Calculated properties

crystal & space group & theory & result \\
\hline
LaAu2Sn3 intermetallic & C2/m & r2SCAN meta-GGA & unit-cell volume 607.0 Å³; number of formula units Z 4 \\
IPPbSr & R3m & rev-vdW-DF2 & unit-cell volume (hexagonal axes) 397.1 Å³; number of formula units Z 3 \\